Q: What does MACE-MPA-0 (machine-learned potential) give for Zr4CO3 (#221) (remark: doubtful: the cell and its end members may not have kept one structure)?
A: The mixing enthalpy with respect to Fm-3m ZrC and Fm-3m ZrO is -112.7 meV/atom.

Task: estimate the DFT (r2SCAN) result for TlSr2TaO6 (P21/c).
Answer: zz component of the Ta electric-field-gradient tensor in its principal axis system 2.44 ×10²¹ V/m², EFG asymmetry parameter η at the Ta site 0.70, absolute value of eQV_zz/h at the tantalum nucleus 187 MHz and highest NQR transition frequency for Ta 38.0 MHz

Task: estimate the r2SCAN+D3(BJ) result for CClN (#59).
Answer: electron band mass 0.94 m_0

Task: estimate the DFT (r2SCAN) result for PuCe4O10 (#139).
Answer: E_coh 6.86 eV per atom and crystallographic density D_x 8.01 g/cm3

Task: estimate the DFT (r2SCAN) result for Ca2ZrIr4Ga3 (P-4m2).
Answer: DOS(E_F) (with SOC) 0.54 per eV per atom

Task: estimate the DFT-PBEsol result for Ni8CrV (#83).
Answer: density of states within about 0.4 eV of the Fermi energy 1.346 states/eV per atom, G_Hill 109.4 GPa, isotropic Young's modulus in the Voigt–Reuss–Hill (VRH) scheme 285.7 GPa, maximum zone-centre vibrational frequency of the computational cell 285.1 cm-1, mixing enthalpy with respect to I4/m VNi4 and I4/m CrNi4 -1.404 meV/atom and Poisson's ratio ν_H in the Hill approximation 0.306

Task: estimate the DFT (r2SCAN) result for ZnAgF3 (#148).
Answer: energy above the convex hull 27 meV/atom, E_coh 3.40 eV per atom and crystallographic density D_x 5.56 g/cm3

Task: estimate the DFT (r2SCAN) result for W3Ta4 (#166).
Answer: R(450 nm) 51 %, R(550 nm) 54 %, R(633 nm) 55 % and R(650 nm) 55 %

Task: estimate the DFT (r2SCAN) result for Al2CuHf6 (#189).
Answer: Re(ε) at 633 nm 4.0 and imaginary part of the dielectric function at 633 nm 26

Task: estimate the DFT (r2SCAN) result for TaSc2B6 (#191).
Answer: mean atomic volume 9.6 Å3/atom

Task: estimate the DFT (r2SCAN) result for the (100) surface of Y12BiTa3O28 (P2).
Answer: surface energy σ 1.24 J/m2

Task: estimate the DFT (r2SCAN) result for Ag3O4 (P21/c).
Answer: elastic constant C11 74.7 GPa, elastic constant C12 72.8 GPa, elastic constant C13 65.0 GPa, elastic constant C22 164 GPa, elastic constant C23 65.8 GPa and elastic constant C33 157 GPa

Q: What does DFT (r2SCAN) give for TiPdCu (Pnma)?
A: The zz component of the Ti electric-field-gradient tensor in its principal axis system is 1.34 ×10²¹ V/m², the EFG asymmetry parameter η at the Ti site is 0.94, the absolute value of eQV_zz/h at the titanium nucleus is 8.02 MHz, the highest NQR transition frequency for Ti is 1.56 MHz, the zz component of the Pd electric-field-gradient tensor in its principal axis system is -6.00 ×10²¹ V/m² and the EFG asymmetry parameter η at the Pd site is 0.33.

Q: What does DFT (r2SCAN) give for TiNbZn6 (P4/mmm)?
A: The elastic constant C11 is 171 GPa, the elastic constant C12 is 89.5 GPa, the elastic constant C13 is 97.6 GPa, the elastic constant C33 is 169 GPa, the elastic constant C44 is 91.5 GPa and the elastic constant C66 is 87.8 GPa.

Q: What does DFT (r2SCAN) give for VTiTlO6 (#102)?
A: The mean atomic volume is 11.3 Å3/atom.

Q: What does DFT (r2SCAN) give for Al7Ag2Y2La (#166)?
A: The Re(ε) at 633 nm is -0.05 and the imaginary part of the dielectric function at 633 nm is 27.

Q: What does DFT (r2SCAN) give for the (210) surface of Ba2CaTeO6 (Fm-3m)?
A: The surface energy σ is 1.27 J/m2.

Task: estimate the DFT (r2SCAN) result for RhMoZrHf (#99).
Answer: density of states at the Fermi level 0.81 per eV per atom

Q: What does DFT-PBEsol give for FeB2 (#59)?
A: The lowest optical-branch frequency at the BZ center (negative for an imaginary mode) is 205.0 cm-1.

Q: What does DFT (r2SCAN) give for SnAl2La6 (#71)?
A: The average volume of lanthanum atoms by Bader partitioning is 31.5 Å^3, the average volume of aluminum atoms by Bader partitioning is 31.5 Å^3 and the average volume of tin atoms by Bader partitioning is 47.0 Å^3.

Task: estimate the r2SCAN, against HSE06's band edges result for N_O in Al4Ga2AuCu5O12 (#10).
Answer: deepest defect level measured from the nearest band edge 0.17 eV and dopant acceptor level above the VBM 0.17 eV

Q: What does r2SCAN+rVV10 with HSE06 band edges give for the Sr-terminated SrHfO3(010)–V(110) interface?
A: The electron barrier height is 1.29 eV.

Q: What does r2SCAN + SOC give for electrons in K2TeS3 (P21/c)?
A: The absolute Seebeck coefficient S(T = 300 K) at doping level N = 1e+18 cm⁻³ is -625 uV/K, the absolute Seebeck coefficient S(T = 300 K) at doping level N = 1e+19 cm⁻³ is -427 uV/K, the absolute Seebeck coefficient S(T = 300 K) at doping level N = 1e+20 cm⁻³ is -228 uV/K and the absolute Seebeck coefficient S(T = 300 K) at doping level N = 1e+21 cm⁻³ is -29 uV/K.

Q: What does DFT-PBEsol give for SiN2 (#205) (+1.2% isotropic strain within the (001) plane)?
A: The mean atomic volume is 7.5 Å3/atom.

Task: estimate the hybrid DFT (HSE06) result for β-K2Te2 (P63/mmc).
Answer: theoretical bandgap 1.45 eV

Task: estimate the DFT (r2SCAN) result for Al3NiNb2 (#194).
Answer: mean atomic volume 14.8 Å3/atom

Task: estimate the hybrid DFT (HSE06) result for MoY2LiO6 (#14).
Answer: maximum absolute site-projected moment within Mo spheres 0.50 Bohr magnetons

Task: estimate the DFT (r2SCAN) result for La4O4S3 (#38) (300 K).
Answer: frequency ω at which the normalized cumulative κ_L reaches 50% 53 cm-1 and frequency ω at which the normalized cumulative κ_L reaches 90% 172 cm-1

Task: estimate the r2SCAN with HSE06 band edges result for Ba_K in AlLiK2P2 (#72) (under the most favorable growth conditions for the defect) (remark: further charges may be stable).
Answer: defect formation energy ΔH_D,q (q = +1, E_F = E_V) -1.02 eV, defect formation energy ΔH_D,q (q = 0, E_F = E_V) 1.30 eV and defect formation energy ΔH_D,q (q = -1, E_F = E_V) 4.17 eV

Q: What does DFT (r2SCAN) give for V5NbC3 (#12) (remark: 35% if the elements aren't told apart)?
A: The fraction of the Wulff shape covered by the predominant {hkl} family is 19 %.

Task: estimate the DFT-PBEsol result for ScY2Te4 (#12).
Answer: mean atomic volume 30.4 Å3/atom

Task: estimate the MEAM (force field) result for a (10-10) slab of NiCo3 (#194) (8.5 Å thick layer).
Answer: surface energy σ 1.85 J/m2